We ran MACE-MPA-0 (machine-learned potential) on the Zr-Ag-In compound ZrAgIn2 [P4/mmm] (remark: without LO-TO splitting) and found that its highest zone-center phonon frequency is 169 cm-1.
We ran r²SCAN on promethium oxide (Pm2O3) [P-3m1] (remark: without LO-TO splitting) and found that its highest zone-center phonon frequency is 473 cm-1.
When CsCrP2S7 [C2] is calculated with r²SCAN (remark: without LO-TO splitting), the highest zone-center phonon frequency is 596 cm-1.
We ran PET-OMAD-S (machine-learned potential) on CaIrSn3 [I4mm] (remark: without LO-TO splitting) and found that its highest zone-center phonon frequency is 216 cm-1.
When magnesium tin sulfide (MgSn2S3) [Immm] is calculated with PET-OMAD-S (machine-learned potential) (remark: without LO-TO splitting), the highest zone-center phonon frequency is 243 cm-1.
We ran r²SCAN on Sm2SnS5 [Pbam] (remark: without LO-TO splitting) and found that its highest zone-center phonon frequency is 341 cm-1.
We ran r²SCAN on lutetium gallium oxide (LuGaO3) [R32] (remark: without LO-TO splitting) and found that its highest zone-center phonon frequency is 645 cm-1.
When Co5FeS8 [F-43m] is calculated with r²SCAN (remark: without LO-TO splitting), the highest zone-center phonon frequency is 389 cm-1.
When the Zr-W-Ti compound ZrWTi2 [Fm-3m] is calculated with MACE-MPA-0 (machine-learned potential) (remark: without LO-TO splitting), the highest zone-center phonon frequency is 193 cm-1.
We ran r2SCAN+D3(BJ) on zirconium tin platinum sulfide (Zr2Sn2PtS10) [P-3m1] (remark: without LO-TO splitting) and found that its highest zone-center phonon frequency is 368 cm-1.
We ran SevenNet-0+D3(BJ) (machine-learned potential) on Sc2InAl2N5 [R3m] (remark: without LO-TO splitting) and found that its highest zone-center phonon frequency is 721 cm-1.
We ran r2SCAN+U on BiCoO(PO4) [P21/c] (remark: without LO-TO splitting) and found that its highest zone-center phonon frequency is 1106 cm-1.